We ran r2SCAN on MgMnNiAl (F-43m) and found that its calculated E_g is 0.00 eV. We ran HSE06, corrected for spin-orbit coupling on AgVO2(IO3)2 (#56) and found that its calculated E_g is 2.98 eV. When CuB2GeO6 (#148) (at the lattice parameters of CdB2GeO6) is calculated with PBEsol+DMFT, the largest long-lived d-shell local moment in the paramagnetic state is 0.951 μ_B and the maximum equal-time d-shell moment is 0.977 μ_B. We ran r2SCAN on BaSiN2 (#64) and found that its modulus of rigidity (G) is 40.6 GPa, its Young's modulus is 108 GPa, its Poisson's ratio ν is 0.33, its density is 5.27 g cm⁻³, its bulk modulus B is 99.2 GPa and its universal anisotropy index A^U is 2.1.